Computed values

Pb2(SO4)F2 in C2/c, O vacancy, site 8f at -0.01 0.26 0.61, in the growth that favours it most / r2SCAN with HSE06 band edges (remark: further charges may be stable) / defect formation enthalpy with the Fermi energy at midgap: 0.74 eV
monazite-type BiPO4 in P21/c, Pm on Bi's site, in the growth that favours it most / r2SCAN with HSE06 band edges / defect formation enthalpy with the Fermi energy at midgap: 0.02 eV
Mg1 Se2 Zn1 in I-42d, Se-on-Zn antisite defect, in the growth regime where the defect forms most readily / r2SCAN+rVV10 with HSE06 band edges (remark: further charges may be stable) / defect formation enthalpy with the Fermi energy at midgap: 1.75 eV
Mg5 S1 Se4 in Immm, Br substitutional on Se, 4j site at (0.5, 0, 0.3), most favorable growth conditions for the defect / r2SCAN with HSE06 band edges / defect formation enthalpy with the Fermi energy at midgap: -0.52 eV
W3Te2Se4 in P-6m2, Te on Se's site, site 2g at 0 0 0.41, in the growth that favours it most / r2SCAN+rVV10 with HSE06 band edges / defect formation enthalpy with the Fermi energy at midgap: 0.02 eV
As4 Se8 Si1 in F-43m, Si vacancy, in the growth regime where the defect forms most readily / r2SCAN+rVV10 with HSE06 band edges / defect formation enthalpy with the Fermi energy at midgap: 0.06 eV
As3 Be2 P1 Sn2 in C2, P vacancy, in the growth regime where the defect forms most readily / r2SCAN with HSE06 band edges / defect formation enthalpy with the Fermi energy at midgap: 1.59 eV
Pt1 Ru1 Sn2 Ta2 in I-42d, Ge substitutional on Sn, in the growth regime where the defect forms most readily / r2SCAN with HSE06 band edges / defect formation enthalpy with the Fermi energy at midgap: 0.16 eV
Ba1 Cu2 F2 Se2 Sr1 in P4mm, O substitutional on F, in the growth regime where the defect forms most readily / r2SCAN with HSE06 band edges / defect formation enthalpy with the Fermi energy at midgap: -0.53 eV
Bi2 O5 Sr2 in P21/m, Sn substitutional on Bi, at (0.62, 0.25, 0.04), Wyckoff 2e, for the growth condition that minimizes the defect's E_f / r2SCAN with HSE06 band edges / defect formation enthalpy with the Fermi energy at midgap: 1.17 eV
CuPt-ordered In2AsP in R3m, Fe substitutional on In, 3a site (0, 0, 0.5), most favorable growth conditions for the defect / r2SCAN+rVV10 with HSE06 band edges / defect formation enthalpy with the Fermi energy at midgap: 1.77 eV
Al1 As1 Cd1 Se1 in R3m, C substitutional on As, in the growth regime where the defect forms most readily / r2SCAN+rVV10 with HSE06 band edges / defect formation enthalpy with the Fermi energy at midgap: 2.01 eV
beta-NaFeO2-type LiInSe2, Mg substitutional on In, in the growth regime where the defect forms most readily / r2SCAN+rVV10 with HSE06 band edges / defect formation enthalpy with the Fermi energy at midgap: 0.36 eV
K2GeAs2 in Ibam, Al on Ge's site, in the growth that favours it most / r2SCAN+rVV10 with HSE06 band edges (remark: further charges may be stable) / defect formation enthalpy with the Fermi energy at midgap: 0.15 eV
alpha-Si3N4, P substitutional on N, Wyckoff position 6c at (0.0, 0.69, 0.04), growth conditions giving the defect its lowest formation energy / r2SCAN with HSE06 band edges / defect formation enthalpy with the Fermi energy at midgap: 3.07 eV
half-Heusler TiPtGe, Pt vacancy, in the growth regime where the defect forms most readily / r2SCAN with HSE06 band edges (remark: further charges may be stable) / defect formation enthalpy with the Fermi energy at midgap: 1.82 eV
Ba2CaTe3 in P-3m1, I on Te's site, site 2d at 1/3 2/3 0.86, in the growth that favours it most / r2SCAN+rVV10 with HSE06 band edges / defect formation enthalpy with the Fermi energy at midgap: -0.86 eV
Br3 In1 in R-3, Zn substitutional on In, in the growth regime where the defect forms most readily / r2SCAN+rVV10 with HSE06 band edges / defect formation enthalpy with the Fermi energy at midgap: 1.28 eV
Ir1 O9 P3 in P-1, Ir vacancy, 1a site (0, 0, 0), most favorable growth conditions for the defect / r2SCAN with HSE06 band edges (remark: further charges may be stable) / defect formation enthalpy with the Fermi energy at midgap: 0.87 eV
AgAlO2 in P63/mmc, O vacancy, in equilibrium with the phases into which the crystal would decompose / r2SCAN with HSE06 band edges (remark: further charges may be stable) / defect formation enthalpy with the Fermi energy at midgap: 3.90 eV
Sr4BiI5 in C2/m, C on Bi's site, in the growth that favours it most / r2SCAN+rVV10 with HSE06 band edges (remark: further charges may be stable) / defect formation enthalpy with the Fermi energy at midgap: 1.59 eV
As2Se2S in C2/m, interstitial S, in the growth that favours it most / r2SCAN+rVV10 with HSE06 band edges (remark: further charges may be stable) / defect formation enthalpy with the Fermi energy at midgap: 0.84 eV
Ag2GaAlTe4 in I-4, Mg on Ga's site, in the growth that favours it most / r2SCAN+rVV10 with HSE06 band edges / defect formation enthalpy with the Fermi energy at midgap: 0.07 eV
LiCa2C3H in P4/mbm, N substitutional on C, Wyckoff site 4g, x = 0.36, y = 0.86, z = 0, growth conditions minimizing the defect's E_form / r2SCAN with HSE06 band edges (remark: further charges may be stable) / defect formation enthalpy with the Fermi energy at midgap: 0.42 eV
Ag1 Cu2 P1 S4 in Pmn21, S vacancy, 4b site (0.22, 0.66, 0.63), under growth conditions most favorable to the defect / r2SCAN with HSE06 band edges (remark: further charges may be stable) / defect formation enthalpy with the Fermi energy at midgap: 1.12 eV
C2 Ca1 O6 Sr1 in Pmc21, N substitutional on O, Wyckoff position 4c at (0.21, 0.49, 0.04), growth conditions giving the defect its lowest formation energy / r2SCAN with HSE06 band edges (remark: further charges may be stable) / defect formation enthalpy with the Fermi energy at midgap: 2.03 eV
Ag1 As1 Ga2 Se2 in I-4m2, Ag-on-Ga antisite defect, in the growth regime where the defect forms most readily / r2SCAN+rVV10 with HSE06 band edges (remark: further charges may be stable) / defect formation enthalpy with the Fermi energy at midgap: 1.27 eV
Sr2ZnTiS5 in Cmc21, Ti vacancy, in the growth that favours it most / r2SCAN with HSE06 band edges (remark: further charges may be stable; By its imaginary polar vibration the perfect crystal would distort at 0 K, and these numbers are for the undistorted form) / defect formation enthalpy with the Fermi energy at midgap: 1.22 eV
orthorhombic perovskite SrZrO3 in Pnma, N substitutional on O, position 8d, fractional coordinates 0.21, 0.54, 0.71, growth limit with the lowest E_form for this defect / r2SCAN with HSE06 band edges (remark: further charges may be stable) / defect formation enthalpy with the Fermi energy at midgap: 1.48 eV
Ag1 Na3 O2 in Ibam, H in an interstitial position, in the growth regime where the defect forms most readily / r2SCAN with HSE06 band edges / defect formation enthalpy with the Fermi energy at midgap: 1.76 eV
CaAgP in P-62m, Ag on Ca's site, in the growth that favours it most / r2SCAN with HSE06 band edges / defect formation enthalpy with the Fermi energy at midgap: 0.78 eV
AgCd2AlTe4 in I-42m, Si on Al's site, in the growth that favours it most / r2SCAN+rVV10 with HSE06 band edges / defect formation enthalpy with the Fermi energy at midgap: 0.63 eV